Calculated properties

Formula & Symmetry & Functional & Result \\
\hline
diiron trioxide & R-3c & MACE-MPA-0 (machine-learned potential) & volume of the conventional unit cell (hexagonal axes, 30 atoms) 327.2 Å³ \\
AuGe & Fddd & r²SCAN & volume of the conventional unit cell (Z = 16) 607.4 Å³; volume per atom 18.98 Å³ \\
Mg$_{2}$Y$_{6}$Ga$_{3}$Si & I4mm & LDA & volume of the conventional unit cell 534.2 Å³; number of atoms in the cell 24 \\
Cd$_{4}$Zn$_{2}$S$_{5}$Te & P3m1 & PET-OMAD-S (machine-learned potential) & volume of the conventional unit cell 291.5 Å³; number of formula units Z 1 \\